Simulation summary

Compound & Symmetry & measured & Method & Remark & Formation energy [eV atom⁻¹] \\
\hline
Fe$_2$Co$_7$ & P-62m, no. 189 & - & GGA-PBEsol & - & 0.06 \\
hexagonal gadolinium(III) oxide & P-3m1, no. 164 & Gd2O3 (Ia-3): formation enthalpy = -1819.6 kJ/mol, or -3.7718 eV/atom (298.15 K) & HSE06 & - & -3.51 \\
Al$_2$Te$_5$ & C2/m, no. 12 & - & r²SCAN+rVV10 & - & -0.38 \\
Y$_2$GeSi$_2$ & Immm, no. 71 & - & r²SCAN & - & -0.74 \\
B2 VMn & - & - & r²SCAN & - & -0.22 \\
Cr$_2$(PO$_4$)Br & P2$_1$/c, no. 14 & - & r²SCAN+U & - & -2.06 \\
CdZn$_3$Hg$_2$S$_5$Se & Cm, no. 8 & - & r²SCAN & - & -0.68 \\
RbNa$_2$InBr$_6$ & R3, no. 146 & - & r²SCAN+rVV10 & - & -1.49 \\
ZrTlAl$_2$ & P4/mmm, no. 123 & - & HSE06 & - & -0.20 \\
Zn$_{11}$CoMo$_{12}$O$_{48}$ & C2, no. 5 & - & r²SCAN+U & - & -1.82 \\
RaRhF5 & Immm & - & r²SCAN & - & -2.77 \\
witherite (BaCO3) & Pnma & formation enthalpy = -1219 kJ/mol (witherite, 298 K) & revPBE & - & -2.17 \\
Co$_8$Al & I4/mmm, no. 139 & - & r²SCAN & - & -0.07 \\
PtRhO$_4$ & P2/m, no. 10 & - & r²SCAN & - & -0.78 \\
FeCu$_4$S$_4$ & I-42m, no. 121 & - & r²SCAN & - & -0.40 \\
Cs5Cd4As2Te2I3 & P4/mmm & - & r²SCAN & - & -1.08 \\
Cd$_3$SnSeTe$_3$ & P4/mmm, no. 123 & - & LDA & doubtful: it includes the strain energy of another functional's geometry & -0.26 \\
Ag$_2$SiSe$_3$ & Cmc2$_1$, no. 36 & - & BLYP & doubtful: it includes the strain energy of another functional's geometry & -0.26 \\
MgMn$_5$Se$_6$ & C2/m, no. 12 & - & r²SCAN & - & -0.99 \\
Ru$_3$TiAl$_2$ & P-3m1, no. 164 & - & BEEF-vdW & - & -0.75 \\
Cu$_6$PbWS$_8$ & F-43m, no. 216 & - & PET-OMAD-S (machine-learned potential) & - & -0.37 \\
FeCo3 & C2/m & - & r²SCAN & - & -0.10 \\
SrMg$_2$As$_2$O$_8$ & R-3, no. 148 & - & r²SCAN & - & -2.35 \\
Sc$_4$Ga$_5$Si$_3$ & Cm, no. 8 & - & r²SCAN & - & -0.45 \\